Simulation summary

formula  space group  case  functional  E_vac − E_CBM [eV]
FeTeO₃F  P2₁/c, monoclinic  (011) surface plane, outermost layer F, subsurface F and TeO, from the bulk band edges  HSE06  5.1
PuI₄O₁₂  P4₂/n, tetragonal  (110) surface plane, outermost layer O, subsurface I₂O₂, from the bulk band edges  HSE06  5.7
ZrPN₃  C2/c, monoclinic  (221̄) surface plane, outermost layer 2 N, subsurface N, from the bulk band edges  HSE06  3.8
Cu3GaAl2Se6  C2  (111) surface, ending in 3 Se over 3 Al, 3 Se and Ga2Al, from the bulk band edges  r2SCAN  4.2
C₁₀H₄O₄Pb  P1̄, triclinic  (101) surface plane, outermost layer PbO, subsurface PbH₈C₁₉O₅, from the bulk band edges  HSE06  2.9
GaInAg₂Te₂Se₂  C2, monoclinic  (111̄) surface plane, outermost layer Ag, subsurface Se, from the bulk band edges  HSE06  4.6
cesium lanthanum silver iodide Cs₂LaAgI₆  P3̄m1, trigonal  (101̄0) surface plane, film 7.2 angstroms in thickness  PBEsol+D3  2.2
Na2UO2(BO3)  Cmcm  (001) surface, ending in half a plane of Na over O, from the bulk band edges  HSE06  1.0
magnesium nickel bromide Mg₂NiBr₆  C2/m, monoclinic  atomically thin sheet, number of layers: 2  rVV10  5.5
trititanium pentaoxide  P2/c, monoclinic  (100) surface plane, outermost layer O, subsurface O and Ti, from the bulk band edges  r²SCAN+U  4.2
strontium bismuth oxide SrBi₂O₆  P6₃/mcm, hexagonal  (101̄1) surface plane, film 8.8 angstroms in thickness  r2SCAN  6.2
titanium vanadium oxide Ti₂VO₄  Fdd2, orthorhombic  (010) surface plane, outermost layer 2 O, subsurface Ti₂V, from the bulk band edges  r²SCAN+U  3.4